BiSb2S5 in C2/m
functional: r²SCAN+rVV10
cell volume (32 atoms): 830.7 Å³
volume per atom: 25.96 Å³

PtPdTe2 in C2/m
functional: SOGGA
unit cell volume: 167.2 Å³
number of atoms in the cell: 8
volume per atom: 20.90 Å³

SnAg2Au in C2/m
functional: PET-OMAD-S (machine-learned potential)
volume of the conventional unit cell: 146.1 Å³
number of atoms in the cell: 8
volume per atom: 18.26 Å³

Sn7Co2Sm3 in Cmmm
functional: GGA-PBE
volume of the conventional unit cell (24 atoms): 572.9 Å³
volume per atom: 23.87 Å³